{"formula": "C2H2BClF3N", "sg": "P-1", "case": "at 1.5 GPa", "xc": "r²SCAN+D3(BJ)", "longest distance from N to its first shell of neighbours [Å]": 1.142, "change in volume [%]": -8.044}